Calculated properties

DFT-r2SCAN gives tetragonal Pt9Sn2Sb in P4/mmm a modulus of rigidity of 52.4 GPa, a modulus of elasticity of 146 GPa, a Poisson's ratio ν of 0.39, a density of 17.8 g/cm3, a bulk modulus of elasticity of 218 GPa and an elastic anisotropy index Aᵁ of 0.05.
r2SCAN+rVV10 gives Cd2PdCl8 in C2/m an effective mass of electrons of 9.60 m0.
SOGGA11 predicts that Zr2FeIn3 in P63/mmc (remark: not the ground state) has an atomic volume of 21.4 Å³ per atom.
DFT-r2SCAN predicts that orthorhombic CaCu2ZrS4 in I222 (under 3 GPa) has a strong optical absorption onset E_onset at 10 μm⁻¹ of 1.737 eV, a reflectance at 589 nm of 32.38 %, a refractive index at 589 nm of 3.287, an Im(ñ) at 589 nm of 1.032, a refractive index at 193 nm of 1.683 and an Im(ñ) at 193 nm of 1.792.